Simulation summary

Task: estimate the r2SCAN+SOC result for the (100) surface of Hf₂ZrC₃ [No. 139] (9.8 Å thin film) (remark: doubtful: it includes the strain energy of another functional's geometry).
Answer: surface energy 3.68 J/m²

Task: estimate the DFT (r2SCAN) result for MnNiCu₂ [No. 119].
Answer: plasma frequency 6.34 eV, rms Fermi velocity 7.09 ×10⁵ m/s, resistivity times mean free path 9.47 ×10⁻¹⁶ Ω m², lowest plasma frequency 5.99 eV, highest plasma frequency 6.99 eV and resistivity times mean free path along best axis 7.23 ×10⁻¹⁶ Ω m²

Q: What does DFT (r2SCAN) give for Co₂ZnB [No. 12]?
A: The plasma frequency is 2.66 eV, the rms Fermi velocity is 2.21 ×10⁵ m/s, the resistivity times mean free path is 17.1 ×10⁻¹⁶ Ω m², the lowest plasma frequency is 1.93 eV, the highest plasma frequency is 3.37 eV and the resistivity times mean free path along best axis is 11.0 ×10⁻¹⁶ Ω m².

Q: What does r2SCAN+rVV10 shifted to the HSE06 gap give for Ag₂HgGeTe₃S [No. 8]?
A: The calculated onset above band gap is 0.05 eV, the onset of direct absorption at 10 per μm is 1.67 eV, the direct absorption at 589 nm is 20 per μm and the efficiency of an ideal solar cell 0.5 μm thick by direct absorption is 23.8 %.